DFT results

Hole transport in indium fluoride (InF$_{3}$) (R$\bar{3}$c) was studied in r2SCAN+SOC (remark: The holes are so heavy that they may hop rather than move in bands, which the calculation assumes), where its maximum PF/τ at room temperature equals 20 ×10¹⁰ W/(m K² s), its maximum PF/τ at 600 K equals 21 ×10¹⁰ W/(m K² s) and its maximum PF/τ at 900 K equals 19 ×10¹⁰ W/(m K² s).
Conduction electrons in Na2Ti3O7-type Li$_{2}$Ti$_{3}$O$_{7}$ was studied in r2SCAN+SOC, where its maximum PF/τ at room temperature equals 9.7 ×10¹⁰ W/(m K² s), its maximum PF/τ at 600 K equals 17 ×10¹⁰ W/(m K² s) and its maximum PF/τ at 900 K equals 20 ×10¹⁰ W/(m K² s).
Within r2SCAN+SOC, conduction electrons in bismuth scandium vanadium oxide (BiScV$_{2}$O$_{8}$) (P$\bar{3}$m1) is found to have a maximum PF/τ at room temperature of 8.4 ×10¹⁰ W/(m K² s), a maximum PF/τ at 600 K of 15 ×10¹⁰ W/(m K² s) and a maximum PF/τ at 900 K of 18 ×10¹⁰ W/(m K² s).
Hole transport in C$_{10}$H$_{6}$CaN$_{4}$O$_{4}$ (I4$_{1}$/amd) was studied in r2SCAN+SOC (remark: The holes are so heavy that they may hop rather than move in bands, which the calculation assumes), where its maximum PF/τ at room temperature equals 9.4 ×10¹⁰ W/(m K² s), its maximum PF/τ at 600 K equals 12 ×10¹⁰ W/(m K² s) and its maximum PF/τ at 900 K equals 11 ×10¹⁰ W/(m K² s).
Within r2SCAN+SOC, holes in Ca2Ge3O8 (C2/m) is found to have a maximum PF/τ at room temperature of 23 ×10¹⁰ W/(m K² s), a maximum PF/τ at 600 K of 25 ×10¹⁰ W/(m K² s) and a maximum PF/τ at 900 K of 25 ×10¹⁰ W/(m K² s).
Electrons in ZnIn2SeS3 (P2/m) was studied in HSE06+SOC, where its maximum S²σ/τ at room temperature for abs(S) ≥ 100 μV/K equals 1.7 ×10¹⁰ W/(m K² s) and its maximum S²σ/τ at 600 K for abs(S) ≥ 100 μV/K equals 14 ×10¹⁰ W/(m K² s).
Conduction electrons in lutetium yttrium oxide (LuY$_{7}$O$_{12}$) (I2$_{1}$2$_{1}$2$_{1}$) was studied in HSE06+SOC, where its maximum PF/τ at room temperature equals 2.9 ×10¹⁰ W/(m K² s), its maximum PF/τ at 600 K equals 7.8 ×10¹⁰ W/(m K² s) and its maximum PF/τ at 900 K equals 13 ×10¹⁰ W/(m K² s).
Hole transport in tantalum rhodium indium antimonide (Ta$_{2}$Rh$_{2}$InSb) (I$\bar{4}$2d) was studied in HSE06+SOC, where its maximum PF/τ at room temperature equals 7.7 ×10¹⁰ W/(m K² s), its maximum PF/τ at 600 K equals 22 ×10¹⁰ W/(m K² s) and its maximum PF/τ at 900 K equals 35 ×10¹⁰ W/(m K² s).